We ran HSEsol on Li3TaSe4 in I-42m and found that its unit-cell volume (Z = 2) is 391.4 Å³.
We ran PBEsol on SrAgBi in Pnma, #62 and found that its unit-cell volume is 336.4 Å³ and its number of atoms in the cell is 12.
We ran MACE-MPA-0 (machine-learned potential) on Cu₄Sn in I4/m, #87 and found that its unit-cell volume is 139.2 Å³ and its number of formula units Z is 2.
We ran r²SCAN on YPd₄AgHg in Cmmm, #65 and found that its unit-cell volume (28 atoms) is 487.5 Å³.